DFT results

| Formula | Space group | Functional | Result |
|---|---|---|---|
| silver bismuth tungstate | C2/m | DFT (r2SCAN) | Ag-site Vzz -10.7 ×10²¹ V/m²; Ag quadrupolar asymmetry parameter ηQ 0.17; Bi-site Vzz 6.54 ×10²¹ V/m²; Bi quadrupolar asymmetry parameter ηQ 0.98; Bi quadrupolar coupling constant CQ (absolute value) 66.7 MHz; highest-frequency Bi NQR line 10.2 MHz |
| Sc2ZrAlO | P4/mmm | DFT (r2SCAN) | O-site Vzz 2.31 ×10²¹ V/m²; O quadrupolar asymmetry parameter ηQ 0.00; O quadrupolar coupling constant CQ (absolute value) 1.43 MHz; highest-frequency O NQR line 0.429 MHz |
| SnNb4B2As | P-6m2 | DFT (r2SCAN) | Sn-site Vzz -27.7 ×10²¹ V/m²; Sn quadrupolar asymmetry parameter ηQ 0.00; B-site Vzz -0.02 ×10²¹ V/m²; As-site Vzz -4.54 ×10²¹ V/m²; As quadrupolar asymmetry parameter ηQ 0.00; As quadrupolar coupling constant CQ (absolute value) 34.2 MHz |
| Sr3Ba2Ge3Si4 | P-62m | DFT (r2SCAN) | Ba-site Vzz -4.52 ×10²¹ V/m²; Ba quadrupolar asymmetry parameter ηQ 0.00; Ba quadrupolar coupling constant CQ (absolute value) 25.8 MHz; highest-frequency Ba NQR line 12.9 MHz; Sr-site Vzz -0.94 ×10²¹ V/m²; Sr quadrupolar asymmetry parameter ηQ 0.14 |